Calculated properties

We ran HSE06 hybrid DFT on calcium magnesium indium sulfide (CaMgIn4S8) in R3m, #160 and found that its calculated minimum direct energy gap is 1.52 eV and its calculated SOC-corrected band gap is 1.52 eV.

We ran r2SCAN meta-GGA on intermetallic Ba2PtIn6 in P-3m1, #164 and found that its calculated SOC-corrected band gap is 0.00 eV.

When VMoO5 in Cm is calculated with r²SCAN+U, the elastic stiffness constant C11 is 165 GPa, the elastic stiffness constant C12 is 76.5 GPa, the elastic stiffness constant C13 is 52.1 GPa, the elastic stiffness constant C22 is 334 GPa, the elastic stiffness constant C23 is 37.5 GPa and the elastic stiffness constant C33 is 112 GPa.

We ran r2SCAN meta-GGA on Ho2RuZn3 in R-3m and found that its heat of formation is -0.45 eV atom⁻¹.